Calculated properties

## tetragonal ordered Ta₀.₅Nb₀.₅Mo₃ [P4/mmm], 1 + 1 superlattice
rSCAN results
electronic density of states near the Fermi level (within about 0.4 eV): 0.484 states/eV per atom

## trigonal Ca₂RaSb₂ [P3̄m1], Sn replacing Sb (Sn_Sb), 1 in 12
DD-r2SCANH results
calculated energy separation between the highest filled and lowest empty states: 1.052 eV
total magnetization of the cell: 1 Bohr magnetons
highest spin moment of any atom: 0.380 Bohr magnetons